| crystal | space group | case | method | remark | result |
|---|---|---|---|---|---|
| LaY7O12 | #15 | Cl_O, 8f (0.13, 0.36, 0.03), growth conditions giving the lowest defect formation energy | r2SCAN with HSE06 band edges | - | E_f(q = +1, EF = E_VBM) -2.21 eV; E_f(q = -1, EF = E_VBM) 7.63 eV |
| α-divanadium pentoxide | - | vanadium interstitial, optimal growth conditions for forming the defect | r2SCAN+rVV10 with HSE06 band edges | - | E_f(q = +5, EF = E_VBM) -7.97 eV; E_f(q = +4, EF = E_VBM) -6.49 eV; E_f(q = +3, EF = E_VBM) -5.16 eV |
| Sr3ScP3 | #14 | P_i, optimal growth conditions for forming the defect | r2SCAN+rVV10 with HSE06 band edges | further charges may be stable | E_f(q = +5, EF = E_VBM) 0.71 eV; E_f(q = +4, EF = E_VBM) 0.36 eV; E_f(q = +3, EF = E_VBM) 0.42 eV; E_f(q = +2, EF = E_VBM) 0.84 eV; E_f(q = +1, EF = E_VBM) 1.23 eV; E_f(q = -1, EF = E_VBM) 3.03 eV |
| Y3BiO7 | #2 | Fe_Bi, 1b (0, 0, 0.5), μi set by the competing phases the host would decompose into | r2SCAN with HSE06 band edges | - | E_f(q = +1, EF = E_VBM) 0.33 eV; E_f(q = 0, EF = E_VBM) 1.20 eV; E_f(q = -1, EF = E_VBM) 2.59 eV; E_f(q = -2, EF = E_VBM) 5.15 eV; E_f(q = -3, EF = E_VBM) 7.18 eV; E_f(q = -4, EF = E_VBM) 9.77 eV |
| chalcopyrite cadmium silicon diarsenide | #122 | Si_i, optimal growth conditions for forming the defect | r2SCAN with HSE06 band edges | - | E_f(q = -2, EF = E_VBM) 6.52 eV |
| CsYCdSe3 | #63 | Y_Cd, optimal growth conditions for forming the defect | r2SCAN+rVV10 with HSE06 band edges | further charges may be stable | E_f(q = +1, EF = E_VBM) -0.07 eV; E_f(q = -1, EF = E_VBM) 5.47 eV |
| BaAl4O7 | Pnma | N on O's site, site 8d at 0.19 0.53 0.15, in the growth that favours it most | r2SCAN with HSE06 band edges | - | E_f(q = +3, EF = E_VBM) -1.18 eV; E_f(q = +2, EF = E_VBM) -0.52 eV; E_f(q = 0, EF = E_VBM) 2.31 eV; E_f(q = -1, EF = E_VBM) 4.75 eV |
| tetragonal SiS2 | I-42d | S on Si's site, in the growth that favours it most | r2SCAN with HSE06 band edges | - | E_f(q = -4, EF = E_VBM) 15.99 eV |
| Mg2SnGeP4 | #82 | V_Sn, optimal growth conditions for forming the defect | r2SCAN with HSE06 band edges | further charges may be stable | E_f(q = +2, EF = E_VBM) 0.96 eV; E_f(q = +1, EF = E_VBM) 1.62 eV; E_f(q = 0, EF = E_VBM) 2.38 eV; E_f(q = -1, EF = E_VBM) 4.43 eV; E_f(q = -2, EF = E_VBM) 6.25 eV; E_f(q = -4, EF = E_VBM) 10.99 eV |
| trirutile lithium hexafluorogermanate | - | Ge_i, optimal growth conditions for forming the defect | r2SCAN with HSE06 band edges | further charges may be stable | E_f(q = +4, EF = E_VBM) -12.11 eV; E_f(q = +3, EF = E_VBM) -9.00 eV; E_f(q = +2, EF = E_VBM) -6.77 eV; E_f(q = 0, EF = E_VBM) 4.67 eV |
| neodymium metaborate (NdB3O6) | #15 | C_O, 8f (0.1, 0.31, 0.99), growth conditions giving the lowest defect formation energy | r2SCAN with HSE06 band edges | further charges may be stable | E_f(q = +4, EF = E_VBM) -4.49 eV; E_f(q = +3, EF = E_VBM) -2.75 eV; E_f(q = +2, EF = E_VBM) -1.64 eV; E_f(q = +1, EF = E_VBM) 1.18 eV; E_f(q = 0, EF = E_VBM) 4.25 eV; E_f(q = -1, EF = E_VBM) 7.38 eV |
| Sr3Si2As4 | #15 | N_As, 8f (0.25, 0.2, 0.28), growth conditions giving the lowest defect formation energy | r2SCAN+rVV10 with HSE06 band edges | - | E_f(q = 0, EF = E_VBM) 1.82 eV |
| AgCdInS3 | #8 | V_Cd, optimal growth conditions for forming the defect | r2SCAN+rVV10 with HSE06 band edges | - | E_f(q = -2, EF = E_VBM) 2.90 eV |
| SrBiO2Br | #63 | La_Sr, optimal growth conditions for forming the defect | r2SCAN with HSE06 band edges | further charges may be stable | E_f(q = +1, EF = E_VBM) -2.08 eV; E_f(q = 0, EF = E_VBM) 1.48 eV; E_f(q = -1, EF = E_VBM) 5.89 eV |
| Al11O15N | P1 | N vacancy, in the growth that favours it most | r2SCAN with HSE06 band edges | further charges may be stable | E_f(q = +3, EF = E_VBM) -5.53 eV; E_f(q = +2, EF = E_VBM) -3.83 eV; E_f(q = +1, EF = E_VBM) -2.12 eV; E_f(q = 0, EF = E_VBM) 3.19 eV; E_f(q = -1, EF = E_VBM) 9.06 eV |
| Ca2TiO4 | #62 | Li_Ca, Wyckoff position 4a at (0, 0, 0), chemical potentials most favourable to the defect | r2SCAN with HSE06 band edges | further charges may be stable | E_f(q = +1, EF = E_VBM) 2.59 eV; E_f(q = 0, EF = E_VBM) 2.11 eV; E_f(q = -1, EF = E_VBM) 3.56 eV |
| Au(SeO3)Cl | #2 | Au_i, Δμ from equilibrium with the host's decomposition products | r2SCAN+rVV10 with HSE06 band edges | further charges may be stable | E_f(q = +1, EF = E_VBM) -1.10 eV |
| orthorhombic GeS | Pnma | Ga on Ge's site, in the growth that favours it most | r2SCAN+rVV10 with HSE06 band edges | - | E_f(q = +1, EF = E_VBM) 0.79 eV; E_f(q = 0, EF = E_VBM) 1.14 eV; E_f(q = -1, EF = E_VBM) 1.78 eV |
| Mg4TeSe3 | #160 | Mn_Mg, Wyckoff position 3a at (0, 0, 0), chemical potentials most favourable to the defect | r2SCAN+rVV10 with HSE06 band edges | - | E_f(q = -1, EF = E_VBM) 3.14 eV |
| Ga2AlSb3 | #119 | Si_Ga, optimal growth conditions for forming the defect | r2SCAN+rVV10 with HSE06 band edges | - | E_f(q = +1, EF = E_VBM) 0.28 eV; E_f(q = 0, EF = E_VBM) 1.37 eV; E_f(q = -1, EF = E_VBM) 2.58 eV; E_f(q = -2, EF = E_VBM) 4.40 eV |
| barium tetragermanate-type BaSi4O9 | #150 | N_O, 6g site at (0.11, 0.79, 0.33), under growth conditions most favorable to the defect | r2SCAN with HSE06 band edges | further charges may be stable | E_f(q = +2, EF = E_VBM) 0.11 eV; E_f(q = +1, EF = E_VBM) 1.27 eV; E_f(q = 0, EF = E_VBM) 2.39 eV; E_f(q = -1, EF = E_VBM) 4.93 eV |
| GaAlP2 | #115 | V_P, optimal growth conditions for forming the defect | r2SCAN with HSE06 band edges | further charges may be stable | E_f(q = +3, EF = E_VBM) 1.22 eV; E_f(q = +2, EF = E_VBM) 1.50 eV; E_f(q = +1, EF = E_VBM) 1.70 eV; E_f(q = 0, EF = E_VBM) 3.17 eV; E_f(q = -1, EF = E_VBM) 4.73 eV; E_f(q = -2, EF = E_VBM) 7.13 eV |
| RbLuO2 | R-3m | F on O's site, in the growth that favours it most | r2SCAN with HSE06 band edges | further charges may be stable | E_f(q = +1, EF = E_VBM) -2.24 eV; E_f(q = 0, EF = E_VBM) 2.74 eV |
| Sr2Sc2(B2O5)(BO3)2 | #2 | La_Sr, optimal growth conditions for forming the defect | r2SCAN with HSE06 band edges | further charges may be stable | E_f(q = +1, EF = E_VBM) -3.45 eV |